NiCu2Pt in P4/mmm; PBEsol; cell volume (4 atoms) 48.32 Å³
TiMo2CrN4 in P3m1, #156; r²SCAN; cell volume (8 atoms) 75.74 Å³
La2Ru2Zn in Immm, #71; PBEsol; cell volume (Z = 2) 206.5 Å³
Ti2Nb2S5 in P63/mmc, #194; r2SCAN+rVV10; cell volume (18 atoms) 294.8 Å³
RhCuAl6 in Fm-3m; PBEsol; cell volume (Z = 4) 463.5 Å³; volume per atom 14.48 Å³
SiH3F in P21/c, #14; r2SCAN+D4; cell volume (Z = 4) 256.4 Å³
HfZrNi2 in Pmma, #51; r²SCAN; cell volume 130.1 Å³; number of formula units Z 2; volume per atom 16.26 Å³
zircon (ZrSiO4); LAK; cell volume 266.6 Å³; number of formula units Z 4; volume per atom 11.11 Å³